Calculated properties

Compound; Symmetry; System; Method; Remark; Result
Pr₄MgMn₃O₁₂; P1̄; -; r2SCAN; -; "volumetric mass density 6.69 g cm⁻³; decomposition energy ΔEd (compound minus competing phases) 1 meV/atom; Fermi-level density of states 0.06 per eV per atom"
Ba3MgBi2; I4/mmm; -; PBE; -; "volumetric mass density 5.81 g cm⁻³; decomposition energy ΔEd (compound minus competing phases) 129 meV/atom; atomization energy per atom 2.70 eV atom⁻¹; Fermi-level density of states 0.89 per eV per atom"
HgZnAsO₄; P1̄; -; r²SCAN+rVV10; -; formation energy -1.26 eV atom⁻¹
CeCo₂Si₂; I4/mmm; -; PBE; -; "shear modulus μ 85.1 GPa; E-modulus 212 GPa"
Th₃U₂Pd₂Pt₁₃; C2/m; -; r²SCAN+rVV10; -; "volumetric mass density 17.93 g cm⁻³; decomposition energy ΔEd (compound minus competing phases) -2 meV/atom; atomization energy per atom 6.99 eV atom⁻¹; Fermi-level density of states 0.19 per eV per atom"
HfTiC; R3m; -; PET-OMat-S (machine-learned potential); -; minimum optical phonon frequency ω_min at the Γ point (imaginary modes negative) 198.1 cm⁻¹
Pt₂SbTe; P6̄m2; -; r²SCAN+rVV10; -; formation energy -0.29 eV atom⁻¹
elpasolite Cs2KScCl6; Fm-3m; -; HSE06; -; calculated band gap Eg 5.70 eV
RbMgPS₄; I4̄; -; r²SCAN+rVV10; -; atomic volume 25.8 Å³/atom
BaSrZnF₆; I4mm; -; r2SCAN; -; "volumetric mass density 5.18 g cm⁻³; decomposition energy ΔEd (compound minus competing phases) 50 meV/atom; atomization energy per atom 4.81 eV atom⁻¹"
Ca2TiO4; I4/mmm; -; r2SCAN; -; atomic volume 12.4 Å³/atom
IrAgCu2; P4/mmm; -; PBEsol; -; formation energy 0.18 eV atom⁻¹
BaCaCr₂O₆; P4/mmm; -2% (001) biaxial strain; PBE; not the ground state; calculated band gap Eg 0.00 eV
SrSnN; P4/nmm; -; PBEsol; -; "volumetric mass density 5.91 g cm⁻³; Fermi-level density of states 0.20 per eV per atom"
rock-salt CaS; -; uniaxial strain ε = +2% along [001]; WC; doubtful; electron effective mass m* 0.41 m_e
GaInN2; I-42d; -; LDA; -; direction-averaged hole mass mh (harmonic mean) 0.230 m_e
K₃VO₄; P2₁/m; -; HSE06; -; calculated smallest valence-to-conduction band separation at the same k-point 5.65 eV
CaAu₂O₄; I4₁/a; -; r2SCAN; -; calculated smallest valence-to-conduction band separation at the same k-point 2.05 eV
Ge₂Bi₂Se₅; P3̄m1; free-standing 2D crystal, 2L; r²SCAN+rVV10; -; cleavage energy 0.29 J/m^2
CePt₂Si₂; P4/nmm; -; PBE; -; atomic volume 17.8 Å³/atom
AgScTe₂; R3̄m; -; r²SCAN+rVV10; -; formation energy -0.86 eV atom⁻¹
Co₃Fe₂GeO₈; R3m; -; r²SCAN+U; -; atomic volume 10.5 Å³/atom
KTaB₂O₆; Cc; -; HSE06; -; calculated band gap Eg 5.31 eV
Cu; -; (001) in-plane biaxial strain of +1.6%, no out-of-plane cell relaxation; GFN1-xTB (tight binding); -; "strain energy 3.314 meV/atom; mean in-plane stress σ∥ (positive = tensile) 2.231 GPa"